Simulation summary

Pu2RuPb in P4/mmm, #123; r2SCAN; lead 6s occupation number per atom: 1.4; band center ε_6s − EF of occupied Pb states: -8.51 eV; lead 6p occupation number per atom: 2.3; band center ε_6p − EF of occupied Pb states: -2.13 eV